1. SrCs₂F₄ in I4/mmm, No. 139, under 2 GPa: HSE06+BSE binding energy of the lowest direct exciton 1.312 eV, energy of the lowest bright exciton 6.528 eV, refractive index at 589 nm with excitons 1.591
2. double perovskite WCdBa₂O₆: HSE06+BSE binding energy of the lowest direct exciton 1.014 eV, energy of the lowest bright exciton 4.118 eV, refractive index at 589 nm with excitons 2.256
3. ZrHfSiGeO₈ in I4̄m2, No. 119: HSE06+BSE binding energy of the lowest direct exciton 0.664 eV, energy of the lowest bright exciton 6.078 eV, refractive index at 589 nm with excitons 2.087
4. monoclinic zirconium(IV) oxide, sheared by +4.5% between the [100] and [010] axes: HSE06+BSE binding energy of the lowest direct exciton 0.481 eV, energy of the lowest bright exciton 4.861 eV, refractive index at 589 nm with excitons 2.294; vs experiment: unstrained ZrO2 (baddeleyite, P21/c): refractive index = 2.2 (at 589 nm)
5. AlB₂N₃ in I4̄m2, No. 119, biaxial ε_∥ = +1.5%, (110) plane: HSE06+BSE binding energy of the lowest direct exciton 0.314 eV, refractive index at 589 nm with excitons 2.185
6. PbMoO4 in I41/a, at 16 GPa: HSE06+BSE binding energy of the lowest direct exciton 0.385 eV, energy of the lowest bright exciton 2.729 eV, refractive index at 589 nm with excitons 2.867; vs experiment: PbMoO4 (wulfenite, tetragonal, I41/a) at ambient pressure: refractive index = 2.402 (at 671 nm)
7. ScYO₄ in Cm, No. 8, under 6 GPa: HSE06+BSE binding energy of the lowest direct exciton 1.032 eV, energy of the lowest bright exciton 4.562 eV, refractive index at 589 nm with excitons 2.121
8. Sr₂Nb₂O₇ (strontium pyroniobate) in C2/m, No. 12: HSE06+BSE binding energy of the lowest direct exciton 1.598 eV, energy of the lowest bright exciton 4.224 eV, refractive index at 589 nm with excitons 1.943; vs experiment: Sr2Nb2O7 (Cmc21): refractive index = 2.17 (at 589 nm, greatest principal value)
9. NbSbO5 in P4/nmm: HSE06+BSE binding energy of the lowest direct exciton 0.541 eV, refractive index at 589 nm with excitons 2.128
10. RbAuSe2O8 in P-1: HSE06+BSE binding energy of the lowest direct exciton 2.439 eV, energy of the lowest bright exciton 2.808 eV
11. RbKH2S2O6 in P1: HSE06+BSE binding energy of the lowest direct exciton 2.278 eV, energy of the lowest bright exciton 4.407 eV, refractive index at 589 nm with excitons 1.683
12. CdRbAsF₆ in P312, No. 149: HSE06+BSE binding energy of the lowest direct exciton 1.953 eV, energy of the lowest bright exciton 3.721 eV, refractive index at 589 nm with excitons 1.715
13. zircon-type hafnium(IV) silicate, biaxial ε_∥ = -1%, (001) plane: HSE06+BSE binding energy of the lowest direct exciton 0.998 eV, energy of the lowest bright exciton 6.749 eV, refractive index at 589 nm with excitons 2.020
14. orthorhombic indium orthovanadate: HSE06+BSE binding energy of the lowest direct exciton 1.066 eV, energy of the lowest bright exciton 3.786 eV, refractive index at 589 nm with excitons 2.099
15. Li₂SnF₆ (lithium hexafluorostannate) in P321, No. 150: G0W0+BSE binding energy of the lowest direct exciton 2.655 eV, energy of the lowest bright exciton 8.225 eV, refractive index at 589 nm with excitons 1.420
16. ZnK₂MgF₆ in Fm3̄m, No. 225: HSE06+BSE binding energy of the lowest direct exciton 2.293 eV, refractive index at 589 nm with excitons 1.505
17. CH₄N₂Se in Pnma, No. 62: HSE06+BSE binding energy of the lowest direct exciton 1.440 eV, energy of the lowest bright exciton 3.276 eV, refractive index at 589 nm with excitons 2.012
18. CS₂ (carbon bisulfide) in Cmce, No. 64, under 2 GPa: HSE06+BSE binding energy of the lowest direct exciton 1.620 eV
19. Ge2H12B2N2 in P21/c: G0W0+BSE binding energy of the lowest direct exciton 0.910 eV, refractive index at 589 nm with excitons 1.841
20. ZrTiO₄ in C2/m, No. 12: HSE06+BSE binding energy of the lowest direct exciton 0.874 eV, energy of the lowest bright exciton 4.078 eV, onset of strong absorption (10 per μm) 3.955 eV, reflectance at 589 nm 15.16 %, refractive index at 589 nm 2.276; vs experiment: ZrTiO4 (Pbcn): refractive index = 2.2 (film, at 500 nm)
21. TaK₂FrO₄ in I4̄2m, No. 121: HSE06+BSE binding energy of the lowest direct exciton 0.934 eV, refractive index at 589 nm with excitons 1.752
22. TlZnCsF₄ in I4mm, No. 107, uniaxial strain ∥ [001]: +1%: HSE06+BSE binding energy of the lowest direct exciton 0.963 eV, energy of the lowest bright exciton 4.823 eV, refractive index at 589 nm with excitons 1.824
23. TiZrSr₂O₆ in Pm, No. 6: HSE06+BSE binding energy of the lowest direct exciton 1.892 eV, energy of the lowest bright exciton 4.032 eV, refractive index at 589 nm with excitons 1.940
24. SnCaF₆ in Fm3̄m, No. 225: HSE06+BSE binding energy of the lowest direct exciton 3.363 eV, energy of the lowest bright exciton 5.343 eV, refractive index at 589 nm with excitons 1.424
25. CaClI in P3m1, No. 156: HSE06+BSE binding energy of the lowest direct exciton 1.083 eV, energy of the lowest bright exciton 4.392 eV, refractive index at 589 nm with excitons 1.978
26. AgBC₄As₄ in P4̄3m, No. 215: G0W0+BSE binding energy of the lowest direct exciton 1.498 eV, energy of the lowest bright exciton 3.905 eV, onset of strong absorption (10 per μm) 3.809 eV, reflectance at 589 nm 10.39 %, refractive index at 589 nm 1.951
27. Sr2CN2O in R-3m: HSE06+BSE binding energy of the lowest direct exciton 0.915 eV, energy of the lowest bright exciton 4.238 eV, refractive index at 589 nm with excitons 1.909
28. CaSiSeO₆ in P312, No. 149, in the CaGeSeO₆ lattice: G0W0+BSE binding energy of the lowest direct exciton 1.649 eV, energy of the lowest bright exciton 4.346 eV, refractive index at 589 nm with excitons 1.861
29. AlB₃N₄ in Amm2, No. 38: HSE06+BSE binding energy of the lowest direct exciton 0.411 eV, refractive index at 589 nm with excitons 2.114
30. YTaO4 in Cmc21: HSE06+BSE binding energy of the lowest direct exciton 0.489 eV, energy of the lowest bright exciton 4.827 eV, refractive index at 589 nm with excitons 2.210
31. Li2TlPO4 in I-42m: HSE06+BSE binding energy of the lowest direct exciton 0.698 eV, energy of the lowest bright exciton 3.868 eV, refractive index at 589 nm with excitons 2.090
32. GeC₂N₄ in Pn3̄m, No. 224: G0W0+BSE binding energy of the lowest direct exciton 2.257 eV, energy of the lowest bright exciton 5.132 eV, refractive index at 589 nm with excitons 1.680